We ran r2SCAN+U on NaNiMn$_{12}$Fe$_3$W$_6$O$_{36}$ (P1, triclinic) and found that its unit-cell volume is 677.3 Å³, its number of formula units Z is 1 and its volume per atom is 11.48 Å³.